| compound | space group | theory | Pa site magnetic moment without 4f moments [μ_B] |
|---|---|---|---|
| Rb$_{2}$Er$_{2}$PaTe$_{6}$ | C2/m, No. 12 | r2SCAN+rVV10 | 1.05 |